Computed values

derived from AMSET without the carriers' screening of phonons (r²SCAN's bands fitted to HSE06's, with spin-orbit coupling), and from the phonons' Boltzmann equation (r²SCAN+rVV10) gives Pb4CaSe5 (space group I4/mmm) (temperature: 600, bands: hse06, carriers: holes, doping: 19) a peak p-type ZT at 600 K with the lattice thermal conductivity scaled from 300 K of 0.61.
derived from AMSET without the carriers' screening of phonons (r²SCAN's bands fitted to HSE06's, with spin-orbit coupling), and from the phonons' Boltzmann equation (r²SCAN) predicts that chalcopyrite AlCuS2 has a peak p-type ZT at 600 K with the lattice thermal conductivity scaled from 300 K of 0.217.
derived from AMSET without the carriers' screening of phonons (r²SCAN's bands fitted to HSE06's, with spin-orbit coupling), and from the phonons' Boltzmann equation (r²SCAN) predicts that chalcopyrite LiGaTe2 (space group I-42d) has a peak p-type ZT at 600 K with the lattice thermal conductivity scaled from 300 K of 0.187.
derived from AMSET without the carriers' screening of phonons (r²SCAN's bands fitted to HSE06's, with spin-orbit coupling), and from the phonons' Boltzmann equation (r²SCAN+rVV10) predicts that PoSe2 (space group P-3m1) (temperature: 300) has a peak p-type ZT at 600 K with the lattice thermal conductivity scaled from 300 K of 0.65.